First-principles data

Calculations on AuAlTe2 (gold aluminum telluride) (Pccm, #49) with HSE yield a calculated band gap of 1.5 eV.

Calculations on Y6PdSe3S2 (C2/m, #12) with r²SCAN yield an elastic constant (C44) of 70.3 GPa, an elastic constant (C55) of 37.3 GPa, an elastic constant (C66) of 34.4 GPa, an elastic constant (C15) of 15.8 GPa, an elastic constant (C25) of -9.9 GPa and an elastic constant (C35) of -7.3 GPa.

Calculations on MgAlO(AsO4) (C2/c, #15) with r²SCAN shifted to the HSE06 gap yield a refractive index at 589 nm (nearly perpendicular to the bc plane) of 1.69, a refractive index at 589 nm (at 5° from c) of 1.74 and a refractive index at 589 nm (along b) of 1.75.

Calculations on SrMn2F6 (strontium manganese fluoride) (C2/m, #12) with r²SCAN+U yield a vibrational free energy (50 K) of 42 meV/atom, a vibrational free energy (100 K) of 39 meV/atom, a vibrational free energy (200 K) of 23 meV/atom, a vibrational free energy (298 K) of -2 meV/atom, a vibrational free energy (600 K) of -119 meV/atom and a vibrational free energy (1000 K) of -333 meV/atom.